Computed values

Hg3 Te4 Zn1 in R3m by vdW-DF-cx -> conventional cell volume (hexagonal axes) 799.8 Å³, number of formula units Z 3
monoclinic WO$_2$ by RPBE -> conventional cell volume 138.2 Å³, number of formula units Z 4